When CdHgS2 (space group R3m) is calculated with PET-OMat-S (machine-learned potential), the volume of the unit cell (hexagonal axes) is 318.6 Å³ and the number of formula units Z is 3.
When Fe$_{4}$Al$_{3}$Ge (space group P4/mmm, tetragonal) is calculated with HSE (remark: doubtful: it relaxed to a cell whose proportions differ from the given one's by over 8%), the cell volume V (Z = 1) is 98.98 Å³.
When B2 ruthenium monosilicide is calculated with r²SCAN, the volume of the unit cell (Z = 1) is 24.77 Å³.
We ran GFN1-xTB (tight binding) on Ge$_{9}$C (space group I$\bar{4}$, tetragonal) and found that its volume of the conventional unit cell (Z = 2) is 430.2 Å³.
When cubic cesium tin tribromide (space group Pm$\bar{3}$m, cubic) is calculated with WC, the unit cell volume is 191.2 Å³ and the number of atoms in the cell is 5.
We ran r²SCAN on HfMnNiZn$_{2}$Ge$_{4}$ (space group P$\bar{4}$m2, tetragonal) and found that its unit cell volume (Z = 2) is 287.5 Å³.
We ran MACE-MPA-0 (machine-learned potential) on Ru2Co11NiZn2 (space group I4/mmm) and found that its volume of the conventional unit cell (32 atoms) is 375.0 Å³.
When AgBi$_{2}$Te$_{4}$ (space group R$\bar{3}$m, rhombohedral) is calculated with r2SCAN+rVV10, the cell volume (hexagonal axes, Z = 6) is 1435 Å³.
We ran MACE-MPA-0 (machine-learned potential) on Sn3Zn2O5 (space group R-3m) and found that its unit cell volume (hexagonal axes, Z = 3) is 419.1 Å³.
We ran revTPSS on RbKS$_{3}$ (space group Cmc2$_{1}$, orthorhombic) and found that its unit cell volume is 586.8 Å³ and its number of formula units Z is 4.
We ran r²SCAN on Pd2AuCu4 (space group Cmcm) and found that its cell volume V is 373.9 Å³ and its number of atoms in the cell is 28.
We ran r²SCAN on B2 ZrPd and found that its volume of the conventional unit cell is 37.29 Å³ and its number of formula units Z is 1.
When La$_{3}$FeO$_{6}$ (space group Cmc2$_{1}$, orthorhombic) is calculated with r²SCAN, the volume of the conventional unit cell is 632.3 Å³ and the number of atoms in the cell is 40.
When In5GaSb6 (space group P-4m2) is calculated with r²SCAN, the unit cell volume is 410.5 Å³, the number of atoms in the cell is 12 and the volume per atom is 34.21 Å³.
When InB$_{4}$N$_{3}$As$_{2}$ (space group R3m, rhombohedral) is calculated with vdW-DF2, the unit-cell volume (hexagonal axes) is 357.1 Å³, the number of formula units Z is 3 and the volume per atom is 11.90 Å³.
We ran GGA-PBEsol on ZnCd$_{5}$O$_{6}$ (space group P31m, trigonal) and found that its volume of the conventional unit cell (Z = 1) is 183.3 Å³ and its volume per atom is 15.27 Å³.
When wurtzite indium(III) phosphide is calculated with PW91, the unit cell volume (Z = 2) is 105.8 Å³.
When Al$_{7}$CrW$_{12}$O$_{48}$ (space group P1, triclinic) is calculated with r²SCAN, the unit cell volume (Z = 1) is 1053 Å³.
When La$_{2}$Y$_{2}$In$_{2}$O (space group I4/mmm, tetragonal) is calculated with MACE-MPA-0 (machine-learned potential), the unit cell volume is 377.7 Å³ and the number of formula units Z is 2.
When CoPtPdNi (space group P4mm, tetragonal) is calculated with PET-OMat-S (machine-learned potential), the conventional cell volume is 53.20 Å³, the number of atoms in the cell is 4 and the volume per atom is 13.30 Å³.
We ran GGA-PBE on LiMnPO4 (space group Pnma) (remark: not the ground state) and found that its unit cell volume (Z = 4) is 308.9 Å³.
When Al$_{4}$AsS$_{3}$ (space group I4/mmm, tetragonal) is calculated with SevenNet-0 (machine-learned potential), the volume of the conventional unit cell (16 atoms) is 269.6 Å³ and the volume per atom is 16.85 Å³.
When TaMo (space group Cmme) is calculated with HSE, the cell volume (Z = 4) is 132.9 Å³.
When PdSi$_{2}$ (space group Fm$\bar{3}$m, cubic) is calculated with HSE, the conventional cell volume is 190.9 Å³, the number of formula units Z is 4 and the volume per atom is 15.90 Å³.
When tetragonal europium vanadate (space group I4$_{1}$/amd, tetragonal) is calculated with GGA-PBEsol, the volume of the conventional unit cell is 331.0 Å³ and the number of atoms in the cell is 24.
We ran GGA-PBEsol on LaCoGe (space group P4/nmm) (remark: doubtful: it relaxed to a cell whose proportions differ from the given one's by over 8%) and found that its unit cell volume is 118.8 Å³ and its number of formula units Z is 2.
When monoclinic sodium antimony disulfide is calculated with r2SCAN+D3, the cell volume (16 atoms) is 375.4 Å³ and the volume per atom is 23.46 Å³.
When Mg3NP (space group Pm-3m) is calculated with SevenNet-0 (machine-learned potential), the volume of the unit cell is 72.31 Å³, the number of formula units Z is 1 and the volume per atom is 14.46 Å³.
We ran OFR2 on LuSc$_{3}$S$_{4}$F$_{4}$ (space group I4mm, tetragonal) and found that its conventional cell volume (Z = 2) is 333.4 Å³ and its volume per atom is 13.89 Å³.
When BaPt$_{5}$ (space group P6/mmm, hexagonal) is calculated with r²SCAN, the cell volume is 116.2 Å³ and the number of atoms in the cell is 6.
We ran r²SCAN on Lu$_{3}$InO$_{6}$ (space group R$\bar{3}$, rhombohedral) and found that its conventional cell volume (hexagonal axes, Z = 6) is 831.1 Å³.
When GaNbCl$_{6}$ (space group R$\bar{3}$, rhombohedral) is calculated with r2SCAN+D4, the unit cell volume (hexagonal axes, Z = 3) is 633.1 Å³.